DFT results

ordered Sc₁.₅Al₀.₅N (P6₃/mmc), element: Al | r2SCAN, harmonic, at constant volume | constant-volume heat capacity at 298 K (r2SCAN, harmonic approximation) 60.3 J/(mol K)
Cu₂Co₂PtNi (P4/mmm), under biaxial strain of -0.5% in the (001) plane | PBEsol+DMFT | Sommerfeld constant 124.68 mJ/(mol K²)
La₂WN₃ (Immm) | r2SCAN, harmonic, at constant volume | constant-volume heat capacity at 298 K (r2SCAN, harmonic approximation) 125.4 J/(mol K)
MgRh₃(SO₄)₆ (R3) | DFT (r2SCAN) | energy above the ground-state hull 0.0 meV per atom | atomisation energy per atom 4.41 eV/atom | DOS at the Fermi level 0.30 per eV per atom | bare electronic specific heat coefficient γ 24.1 mJ/(mol K²) | ρ_calc 3.56 g/cc
TiAgZn₆ (P4/mmm) | DFT (r2SCAN) | energy above the ground-state hull 27 meV per atom | atomisation energy per atom 2.16 eV/atom | DOS at the Fermi level 0.31 per eV per atom | bare electronic specific heat coefficient γ 5.92 mJ/(mol K²) | ρ_calc 7.73 g/cc
Pd3Sn | DFT (r2SCAN) | volumetric change from elements to compound -11.43 % | enthalpy of formation -208.92 kJ/mol | energy relative to competing phases -41.52 kJ/mol | elastic modulus 161.300 GPa | bulk elastic modulus 166.7 GPa | polycrystalline shear modulus 60.2 GPa
BaPt₂Al₃ (C2/m) | DFT (r2SCAN) | energy above the ground-state hull 60 meV per atom | atomisation energy per atom 4.94 eV/atom | DOS at the Fermi level 0.38 per eV per atom | bare electronic specific heat coefficient γ 5.34 mJ/(mol K²) | ρ_calc 7.93 g/cc | E_form (SOC) -0.893 eV/atom
CaPdSn2 (Cmcm), at 2 GPa | PBEsol+DMFT | Sommerfeld constant 2.820 mJ/(mol K²)
Mg4AsPN6 (Cm) | PET-OMAD-S (machine-learned potential) | average linear thermal expansion coefficient at room temperature 4.386 ppm/K | thermodynamic Grüneisen parameter γth at room temperature 0.760 | constant-pressure heat capacity at room temperature 202.6 J/(mol K) | absolute entropy at 298.15 K 165.4 J/(mol K)
DyY₂In₃Te₆ (C2/m) | r2SCAN+rVV10 (remark: 4f levels left out) | energy above the ground-state hull 19 meV per atom | DOS at the Fermi level 0.015 per eV per atom | bare electronic specific heat coefficient γ 0.4 mJ/(mol K²) | ρ_calc 6.05 g/cc | E_form (SOC) -1.127 eV/atom
Tl₃Mn₂CrTe₆ (C2/m) | r2SCAN+rVV10 | energy above the ground-state hull 2 meV per atom | atomisation energy per atom 3.16 eV/atom | DOS at the Fermi level 0.37 per eV per atom | bare electronic specific heat coefficient γ 10.6 mJ/(mol K²) | ρ_calc 7.56 g/cc | E_form (SOC) -0.407 eV/atom
Nb₂Co₄AlGa (P4/mmm), 1/1 superlattice | PBEsol+DMFT | Sommerfeld constant 52.504 mJ/(mol K²)
zircon-type BTaO₄ | PET-OMAD-S (machine-learned potential) | lowest q = 0 optical phonon frequency ν_opt (minus sign if imaginary) 153.8 cm-1 | average linear thermal expansion coefficient at room temperature 3.062 ppm/K | linear thermal expansivity normal to the c-axis at room temperature 3.292 ppm/K | linear expansion coefficient α∥c at room temperature 2.603 ppm/K | thermodynamic Grüneisen parameter γth at room temperature 0.894 | constant-pressure heat capacity at room temperature 91.02 J/(mol K)
AgZnFeF₆ (P3̄1c) | r2SCAN+U | S_vib at 50 K 30.6 J/(mol K) | S_vib at 100 K 83.7 J/(mol K) | S_vib at 200 K 179.1 J/(mol K) | S_vib at 298 K 252.0 J/(mol K) | S_vib at 600 K 396.9 J/(mol K) | S_vib at 1000 K 508.5 J/(mol K)
BaNiSn₃ (I4mm) | PBEsol+DMFT | Sommerfeld constant 4.770 mJ/(mol K²)
Cu3In (Pmmn) | DFT (r2SCAN) | energy above the ground-state hull 24 meV per atom | atomisation energy per atom 3.53 eV/atom | DOS at the Fermi level 0.30 per eV per atom | bare electronic specific heat coefficient γ 2.84 mJ/(mol K²) | ρ_calc 9.16 g/cc
BaZr₅N₇ (Cmcm) | DFT (r2SCAN) | energy above the ground-state hull 6 meV per atom | atomisation energy per atom 6.67 eV/atom | DOS at the Fermi level 0.15 per eV per atom | bare electronic specific heat coefficient γ 4.5 mJ/(mol K²) | ρ_calc 6.47 g/cc
Ti₄MnMoNi₂ (P4/mmm) | PBEsol+DMFT | Sommerfeld constant 20.080 mJ/(mol K²)
Sc3FePd2 (P4/mmm) | DFT (r2SCAN) | energy above the ground-state hull 68 meV per atom | atomisation energy per atom 4.75 eV/atom | DOS at the Fermi level 0.75 per eV per atom | bare electronic specific heat coefficient γ 10.68 mJ/(mol K²) | ρ_calc 6.44 g/cc
Sc₄HfAg₃ (P4/mmm) | DFT (r2SCAN) | energy above the ground-state hull 36 meV per atom | atomisation energy per atom 4.06 eV/atom | DOS at the Fermi level 0.89 per eV per atom | bare electronic specific heat coefficient γ 16.88 mJ/(mol K²) | ρ_calc 6.82 g/cc | E_form (SOC) -0.174 eV/atom
Nb₆BiSb (Pm3̄) | PET-OMAD-S (machine-learned potential) | average linear thermal expansion coefficient at room temperature 8.273 ppm/K | thermodynamic Grüneisen parameter γth at room temperature 1.883 | constant-pressure heat capacity at room temperature 192.80 J/(mol K) | absolute entropy at 298.15 K 273.12 J/(mol K)
Nd₃Cu₄Sn₄ (Immm) | DFT (r2SCAN) (remark: 4f levels left out) | energy above the ground-state hull 0.0 meV per atom | DOS at the Fermi level 0.21 per eV per atom | bare electronic specific heat coefficient γ 5.3 mJ/(mol K²) | ρ_calc 8.05 g/cc | E_form (SOC) -0.582 eV/atom
In₄Ga₂Bi₃ (P1̄) | r2SCAN+rVV10 | energy above the ground-state hull 116 meV per atom | atomisation energy per atom 2.61 eV/atom | DOS at the Fermi level 0.36 per eV per atom | bare electronic specific heat coefficient γ 7.65 mJ/(mol K²) | ρ_calc 8.40 g/cc | E_form (SOC) 0.096 eV/atom
TaZnGa (Amm2) | DFT (r2SCAN) | energy above the ground-state hull 15 meV per atom | atomisation energy per atom 4.32 eV/atom | DOS at the Fermi level 0.19 per eV per atom | bare electronic specific heat coefficient γ 1.35 mJ/(mol K²) | ρ_calc 11.81 g/cc | E_form (SOC) -0.233 eV/atom